ZnV<sub>1.5</sub>Cr<sub>0.5</sub>O<sub>4</sub> in No. 88, random solid solution
functional: HSE06 hybrid DFT
calculated band gap: 2.82 eV

CdZn2HgSe3Te in Cm, Cm order with 50% unlike pairs
functional: SCAN0
calculated band gap: 1.84 eV

Li<sub>4</sub>Br<sub>3</sub>Cl in No. 31
functional: HSE06 hybrid DFT
calculated band gap: 6.35 eV

magnesium selenite in No. 62
functional: HSE06 hybrid DFT
calculated band gap: 5.61 eV

Rb3KCl8 in P1
functional: HSEsol
calculated band gap: 3.72 eV

Tl<sub>2</sub>MnSiSe<sub>4</sub> in No. 121
functional: HSE06 hybrid DFT
calculated band gap: 1.07 eV

VNi<sub>15</sub>Ge<sub>4</sub> in No. 123
functional: r2SCAN meta-GGA
calculated band gap: 0.00 eV

Sc2PtCu2 in I4/mmm, -2.4% uniaxial strain along [110], other dimensions held
functional: r2SCAN+SOC
calculated band gap: 0.00 eV